Calculated properties

According to GGA-PBEsol, ScGaAl$_{2}$N$_{4}$ [No. 111] (-3% strain applied along the [001] axis) has a strain energy of 3.835 meV/atom and a stress along the uniaxial loading direction (positive for tension) of -3.211 GPa.

At the SevenNet-0 (machine-learned potential) level, SrMgPt$_{2}$Al [No. 119] shows a lowest zone-centre optic mode frequency (negative when imaginary) of 67.22 cm⁻¹.

At the r²SCAN level, Co5PdS8 [F-43m] shows an avg. Bader charge (Co) of 0.79 e, an avg. Bader charge (Pd) of 0.31 e and an avg. Bader charge (S) of -0.53 e.

According to r²SCAN, Ca$_{2}$AgTaO$_{6}$ [No. 11] has a shear elastic modulus of 51.7 GPa, an elastic modulus (E) of 135 GPa, a Poisson ratio (ν) of 0.30, a D$_{calc}$ of 5.99 g/cm³, a bulk modulus of 102 GPa and an elastic anisotropy index Aᵁ of 3.1.

At the HSE level, Mg8Mn3O11 [R-3m] shows an optical dielectric constant of 3.38, an optical index n of 1.84, a refractive index anisotropy (Δn) of 0.017, a reflectance R (hν < E$_{g}$) of 0.087 and an electronic polarizability α$_{e}$ of 22.7 Å³ per formula unit.

At the r²SCAN level, Ca$_{8}$IrIn$_{2}$ [No. 12] shows an In-site V$_{zz}$ of -8.27 ×10²¹ V/m², an asymmetry parameter η of the In EFG tensor of 0.59, an In NQCC (absolute value) of 154 MHz and a highest pure quadrupole resonance frequency of indium of 25.0 MHz.

At the r2SCAN+rVV10 level, C$_{19}$H$_{13}$BrO$_{2}$ [No. 4] shows a hole effective mass along the b axis of 1.6 m0 and a m$_{h}$* along a of 21 m0.

At the r2SCAN+rVV10 level, the (0001) surface of SrLuScGa2OS6 [P312] shows a γ$_{surf}$ of 0.73 J/m^2.

At the r²SCAN level, Ag$_{2}$SrO$_{2}$ [No. 164] (in the unit cell of Na$_{2}$SrO$_{2}$) shows a c$_{33}$ of 139.3 GPa, a c$_{44}$ of 55.60 GPa, a ν (Hill average) of 0.365, a polycrystalline longitudinal sound velocity of 4.820 km/s, a polycrystalline shear wave velocity of 2.221 km/s and a Debye temperature from elastic wave velocities of 302.0 K.

At the r²SCAN level, Pb$_{4}$Ti$_{3}$VO$_{12}$ [No. 107] shows a D$_{calc}$ of 7.56 g/cm³, an E$_{hull}$ (compound itself excluded from the hull) of 7 meV/atom and an energy of cohesion of 5.65 eV per atom.

According to r2SCAN+rVV10 with HSE06 band edges, NaCl(100) (Fm$\bar{3}$m)/NaErS$_{2}$(10$\bar{1}$4) (R$\bar{3}$m) (remark: 4f levels left out) has a valence-band edge of NaCl above that of NaErS$_{2}$ of -2.58 eV and a conduction-band edge of NaCl above that of NaErS$_{2}$ of 0.962 eV.

At the r²SCAN level, cubic potassium metaantimonate shows a formation energy relative to the convex hull of 0.0 meV/atom, an energy of cohesion of 4.17 eV per atom, a D$_{calc}$ of 4.68 g/cm³ and a formation enthalpy with spin-orbit coupling of -1.778 eV per atom.